DFT results

## Ba2Ag3In6 [P-62m], (10-10) surface, 22.3 Å film
HSE06 hybrid DFT results
remark: doubtful: it includes the strain energy of another functional's geometry
surface energy: 0.6 J m⁻²

## FeIr2Zn2 [I4/mmm], (001) surface
r2SCAN meta-GGA results
surface energy: 1.0 J m⁻²

## Th₂CI₃ (201̄) [C2/m]
r2SCAN meta-GGA results
surface energy: 0.0 J m⁻²

## InNiF₆ (101̄0) [R3̄], film 4.4 angstroms in thickness
GGA-PBEsol results
surface energy: 0.4 J m⁻²

## rhombohedral double perovskite Ba₂BiSbO₆ (112̄0), terminated by half a layer of O, with O beneath
r2SCAN meta-GGA results
surface energy: 0.7 J m⁻²

## Ca2Ag12Ga5 [R-3m], (21-31) surface
r2SCAN meta-GGA results
surface energy: 0.9 J m⁻²

## AgCd₂GaSe₄ (101) [I4̄2m], terminated by half a layer of Ag, with Se beneath
r²SCAN+rVV10 results
surface energy: 0.5 J m⁻²

## topaz (Al₂SiO₄F₂), (110) surface plane, terminated by half a layer of O, with Al, O, O, SiF₂, AlO, AlO, SiF₂, O, O, Al, 2 O and Al beneath
r2SCAN meta-GGA results
surface energy: 1.3 J m⁻²

## monoclinic hafnium oxide (111) [P2₁/c]
r2SCAN meta-GGA results
surface energy: 1.5 J m⁻²

## Au2InSn [R3m], (11-20) surface, 7.9 Å film
GGA-PBEsol results
surface energy: 0.6 J m⁻²

## Mg₈Sn (010) [Cmcm]
r2SCAN meta-GGA results
surface energy: 0.6 J m⁻²

## VW (210) [Pm3̄m]
r2SCAN meta-GGA results
surface energy: 3.4 J m⁻²

## Mg2Sn3O8 [P63mc], (21-30) surface, ending in O over half a plane of O and Sn2O2
r2SCAN meta-GGA results
surface energy: 1.7 J m⁻²

## WRe (112) [P4/nmm]
GGA-PBEsol results
surface energy: 3.5 J m⁻²

## NbTi₅C₆ (010) [C2/m], film 9.2 angstroms in thickness
r²SCAN+SOC results
remark: doubtful: it includes the strain energy of another functional's geometry
surface energy: 3.8 J m⁻²

## Y₂CuAl₃ (101̄0) [P6₃/mmc], film 4.8 angstroms in thickness
HSE06 hybrid DFT results
remark: doubtful: it includes the strain energy of another functional's geometry
surface energy: 1.2 J m⁻²

## Zr₂ReIn (001) [P4/mmm]
r2SCAN meta-GGA results
surface energy: 1.3 J m⁻²

## Ag₂HgGeS₄ (110) [Pna2₁]
r2SCAN meta-GGA results
remark: perhaps lowered by a distortion
surface energy: 0.3 J m⁻²

## BaAg₆F₁₂ (0001) [R3̄m], BaAg₆F₁₂-terminated, with BaAg₆F₁₂ beneath
r2SCAN meta-GGA results
surface energy: 0.2 J m⁻²

## AgBiOSe [P4/nmm], (102) surface
r2SCAN meta-GGA results
surface energy: 0.5 J m⁻²

## MnCoAs (100) [F4̄3m]
r2SCAN meta-GGA results
surface energy: 1.6 J m⁻²

## RuB [Immm], (010) surface, 12.3 Å film
PET-OMAD-S (machine-learned potential) results
surface energy: 3.4 J m⁻²

## CeAl₂Ge₂ (101̄3) [P3̄m1]
r²SCAN+rVV10 results
surface energy: 0.9 J m⁻²

## MnCoAl₂ (110) [P4/mmm]
r2SCAN meta-GGA results
surface energy: 2.0 J m⁻²

## pyrite-type iron ditelluride (001) [Pa3̄], film 6.2 angstroms in thickness
DFT-LDA results
surface energy: 1.0 J m⁻²

## andalusite (Al₂SiO₅), (010) surface plane, terminated by AlO₂ (out of AlO₄), with half a layer of Si, 2 O (out of AlO₄) and O beneath
r2SCAN meta-GGA results
surface energy: 1.4 J m⁻²

## La₁₆TbIr₁₅O₄₈ (101) [P1̄]
r2SCAN meta-GGA results
remark: may be polar
surface energy: 1.4 J m⁻²

## AuIn₅Te₈ (100) [C2], terminated by 2 Te (out of InTe₂), with In (out of InTe₂) and Te beneath
r²SCAN+rVV10 results
surface energy: 0.4 J m⁻²

## EuDy₂Ta₂WN₆ (310) [Cmcm]
r2SCAN meta-GGA results
surface energy: 1.9 J m⁻²

## BaSr₂Ga₂Si₂ (010) [Immm], film 12.1 angstroms in thickness
HSE06 hybrid DFT results
remark: doubtful: it includes the strain energy of another functional's geometry
surface energy: 0.9 J m⁻²

## Ge₂Te₃ (001) [P1]
r²SCAN+D4 results
surface energy: 0.1 J m⁻²

## TaW2Mo [Immm], (010) surface, 6.7 Å film
DFT-LDA results
remark: doubtful: it includes the strain energy of another functional's geometry
surface energy: 3.7 J m⁻²